Simulation summary

Crystal	Space group	Theory	Remark	Result
CaAuZn2Si	I4mm	GAM	-	cell volume (10 atoms) 194.4 Å³
Ti6Nb4CoPd	No. 139	HSE06	-	cell volume (Z = 2) 390.2 Å³
LaVS4	No. 88	r2SCAN	-	cell volume 570.7 Å³; number of atoms in the cell 24; volume per atom 23.78 Å³
Mn8Co	I4/mmm	r2SCAN	not the ground state; doubtful	cell volume (Z = 2) 186.8 Å³
Zr3Ge3N8	No. 166	r2SCAN	-	cell volume (hexagonal axes) 498.7 Å³; number of formula units Z 3
Sc6Ru5In	No. 71	r2SCAN	-	cell volume (24 atoms) 410.6 Å³
KBiTi2O6	No. 123	PBEsol	-	cell volume 117.6 Å³; number of atoms in the cell 10
GdFeAl4	No. 11	r2SCAN	-	cell volume 210.7 Å³; number of atoms in the cell 12